{"compound": "francium potassium molybdenum fluoride Fr₂KMo₃F₁₂", "space_group": "R3̄m", "method": "r²SCAN+U", "electron effective mass [electron masses]": 1.30}
{"compound": "ZrPt₂Se₃Te₃", "space_group": "P3m1", "method": "r²SCAN+D3(BJ)", "lowest optical phonon at the zone centre (negative if imaginary) [cm⁻¹]": 25.39}
{"compound": "potassium silver copper chloride K₂AgCu₂Cl₆", "space_group": "C2/m", "method": "r²SCAN+U+rVV10", "states at the Fermi level per eV per atom of its element (Ag 4d)": 0.56, "states at the Fermi level per eV per atom of its element (Cu 3d)": 0.31, "states at the Fermi level per eV per atom of its element (Cl 3p)": 0.22}
{"compound": "barium aluminum sulfide BaAl₄S₇", "space_group": "Pmn2₁", "system": "antisite sulfur on the aluminum sublattice, site 4b at 0.25 0.18 0.42", "method": "DD-RSH-CAM", "remark": "further charges may be stable", "transition level above valence band (0/-1) [eV]": 1.76, "transition level below conduction band (0/-1) [eV]": 3.16, "transition level above valence band (-1/-3) [eV]": 2.93, "transition level below conduction band (-1/-3) [eV]": 2.00}